{"compound": "ScAu", "space_group": "Pmma", "method": "r²SCAN", "unit-cell volume [Å³]": 77.45, "number of atoms in the cell": 4}
{"compound": "rocksalt zirconium(III) nitride", "method": "r²SCAN", "unit cell volume [Å³]": 96.45, "number of formula units Z": 4}
{"compound": "LiAc4HgGe2", "space_group": "R-3m", "method": "r²SCAN", "cell volume V (hexagonal axes, Z = 3) [Å³]": 744.7}
{"compound": "SmNi3Zn2", "space_group": "P6/mmm", "method": "PBE", "volume of the unit cell (6 atoms) [Å³]": 90.90, "volume per atom [Å³]": 15.15}
{"compound": "NiPd2H", "space_group": "P-3m1", "method": "r²SCAN", "unit cell volume [Å³]": 43.88, "number of formula units Z": 1}
{"compound": "Hf2ZnN", "space_group": "P63/mmc", "method": "SG4", "cell volume V [Å³]": 121.9, "number of formula units Z": 2}
{"compound": "Na9Ga4", "space_group": "Cmcm", "method": "PBEsol", "unit cell volume [Å³]": 1343, "number of formula units Z": 4}
{"compound": "Ca2Pt2Al", "space_group": "Immm", "method": "r²SCAN", "conventional cell volume [Å³]": 212.3, "number of atoms in the cell": 10}
{"compound": "TaNbTi2C3", "space_group": "R3m", "method": "r²SCAN", "unit cell volume (hexagonal axes, Z = 3) [Å³]": 250.9}
{"compound": "GaAsTe", "space_group": "Pmc21", "method": "rev-vdW-DF2", "unit cell volume (Z = 4) [Å³]": 353.8}
{"compound": "Cu9Zn7Ga2", "space_group": "P-31m", "method": "r²SCAN", "cell volume V (18 atoms) [Å³]": 225.9}
{"compound": "Ge5Si9", "space_group": "R3m", "method": "GFN1-xTB (tight binding)", "cell volume V (hexagonal axes, Z = 3) [Å³]": 955.5}
{"compound": "Y6N3S2O", "space_group": "C2/m", "method": "PBEsol", "unit cell volume [Å³]": 387.4, "number of atoms in the cell": 24}
{"compound": "SbOBr", "space_group": "C2/m", "method": "r²SCAN+rVV10", "unit cell volume [Å³]": 284.5, "number of formula units Z": 4}
{"compound": "Cd4MgHgSe5Te", "space_group": "Cm", "method": "PET-OMat-S (machine-learned potential)", "cell volume [Å³]": 735.5, "number of atoms in the cell": 24}
{"compound": "CuSbTe2", "space_group": "R3m", "method": "PBEsol", "unit cell volume (hexagonal axes, 12 atoms) [Å³]": 364.9}
{"compound": "ScRu4Ga3", "space_group": "Pmmm", "method": "r²SCAN", "unit cell volume [Å³]": 113.2, "number of atoms in the cell": 8}
{"compound": "SnPbBe2SeTe3", "space_group": "Pm", "method": "PBEsol", "volume of the unit cell [Å³]": 214.5, "number of formula units Z": 1}
{"compound": "calcium metavanadate", "space_group": "P-31m", "method": "MACE-MPA-0 (machine-learned potential)", "conventional cell volume [Å³]": 112.1, "number of atoms in the cell": 9}
{"compound": "NaAc(TeO3)2", "space_group": "C2/c", "method": "r²SCAN", "unit cell volume (Z = 4) [Å³]": 709.2, "volume per atom [Å³]": 17.73}
{"compound": "Ni2SeS", "space_group": "P-6m2", "method": "PBE", "cell volume V [Å³]": 57.84, "number of formula units Z": 1}
{"compound": "In2Mg2O5", "space_group": "P-3m1", "method": "rev-vdW-DF2", "unit cell volume [Å³]": 108.0, "number of atoms in the cell": 9, "volume per atom [Å³]": 12.00}
{"compound": "Sr4MgZn3", "space_group": "I4/mmm", "method": "r²SCAN", "unit cell volume (32 atoms) [Å³]": 989.7}
{"compound": "KSrP", "space_group": "P-62m", "method": "r²SCAN", "unit cell volume (Z = 3) [Å³]": 282.2}
{"compound": "chiolite (Na5Al3F14)", "method": "r²SCAN", "unit-cell volume [Å³]": 501.6, "number of formula units Z": 2, "volume per atom [Å³]": 11.40}
{"compound": "CaZnHf2O6", "space_group": "Imm2", "method": "MACE-MPA-0 (machine-learned potential)", "unit cell volume [Å³]": 249.8, "number of atoms in the cell": 20, "volume per atom [Å³]": 12.49}
{"compound": "Sn2Ge2SSe3", "space_group": "Cm", "method": "r²SCAN", "unit cell volume [Å³]": 403.7, "number of formula units Z": 2}
{"compound": "V3CrW2", "space_group": "Amm2", "method": "r²SCAN", "unit-cell volume [Å³]": 164.8, "number of atoms in the cell": 12, "volume per atom [Å³]": 13.73}
{"compound": "Ta4GaC2", "space_group": "Cmcm", "method": "r²SCAN", "unit cell volume [Å³]": 383.6, "number of atoms in the cell": 28}
{"compound": "Zn5S3Te2", "space_group": "C2", "method": "LDA", "cell volume [Å³]": 436.1, "number of formula units Z": 2}
{"compound": "Au2Ag2Al", "space_group": "I4/mmm", "method": "PET-MAD-S 1.6 (machine-learned potential)", "volume of the conventional unit cell (Z = 2) [Å³]": 169.1}
{"compound": "monoclinic AlGaO3", "space_group": "C2/m", "method": "PET-OMAD-S (machine-learned potential)", "unit-cell volume (20 atoms) [Å³]": 201.8}